- Sr2RhAuC (space group P4/mmm, tetragonal): DFT (r2SCAN) density of states at the Fermi energy including spin-orbit interaction 0.34 per eV per atom
- La6As3TeSe2 (space group C2/m, monoclinic): r²SCAN+rVV10 density of states at the Fermi energy including spin-orbit interaction 0.41 per eV per atom